## La9AlSn2 (P4/mmm)
DFT-r2SCAN results
heat of formation: -0.44 eV per atom

## V2SnWS8 (Pmm2, #25)
r2SCAN+D3(BJ) results
heat of formation: -0.76 eV per atom

## Zr2CoP (P21/m)
DFT-r2SCAN results
heat of formation: -0.96 eV per atom

## TaV5Mn6 (Cmmm, #65)
DFT-r2SCAN results
heat of formation: -0.16 eV per atom

## C24H26N4Ni2O16 (P-1)
r2SCAN+rVV10 results
heat of formation: -0.49 eV per atom

## Mg3Y2Co2 (C2/m, #12)
MACE-MPA-0 (machine-learned potential) results
heat of formation: -0.13 eV per atom

## HgIn2S4 (Fd-3m, #227)
HSE06+D3 results
heat of formation: -0.64 eV per atom

## TiMo2AlC2 (P6_3/mmc, #194)
DFT-r2SCAN results
heat of formation: -0.52 eV per atom

## HfTaMo2 (P4/mmm, #123)
PET-OMAD-S (machine-learned potential) results
heat of formation: -0.07 eV per atom

## DyYGaAlO6 (P-1, #2)
DFT-r2SCAN results
heat of formation: -3.33 eV per atom

## C13H6CrO5 (P-1, #2)
r2SCAN+rVV10 results
heat of formation: -0.29 eV per atom

## SiAs2Te4 (R-3m)
HSE06+D3 results
heat of formation: 0.05 eV per atom

## Zr2AgAu2 (P4/mbm)
DFT-r2SCAN results
heat of formation: -0.41 eV per atom

## WNiRh (C2/m, #12), 2:2 superlattice
DFT-PBEsol results
heat of formation: -0.15 eV per atom

## Ga5N4Sb (R3m, #160)
DFT-HSE06 results
heat of formation: -0.33 eV per atom

## Ti3Cd2 (R-3m, #166)
DFT-r2SCAN results
heat of formation: 0.06 eV per atom

## LaNb7O19 (P1, #1)
DFT-HSE06 results
heat of formation: -2.85 eV per atom

## scrutinyite-type SnO2
DFT-HSE06 results
heat of formation: -1.67 eV per atom
expt.: SnO2 (tetragonal, P42/mnm): formation enthalpy -577.6 kJ/mol (298.15 K)

## Ti5Pd9P7 (Amm2, #38)
DFT-r2SCAN results
heat of formation: -0.86 eV per atom

## NaCu5S3 (Cmcm, #63)
DFT-r2SCAN results
heat of formation: -0.42 eV per atom

## Ru4Al3Sn (Im-3m, #229)
DFT-r2SCAN results
heat of formation: -0.55 eV per atom

## Na2CdGe2Se6 (Cc, #9)
r2SCAN+D3 results
heat of formation: -0.72 eV per atom

## Si2BP (I-42d, #122)
DFT-r2SCAN results
heat of formation: -0.20 eV per atom

## GeSn3Te3Se (Amm2)
DFT-r2SCAN results
heat of formation: -0.23 eV per atom